At the r2SCAN level, BaRhZn4 (space group Pmma) shows a first-neighbor distance r(Rh–Zn) of 2.46 Å, a shortest Zn–Zn distance of 2.65 Å and a first-neighbor distance r(Ba–Rh) of 3.07 Å.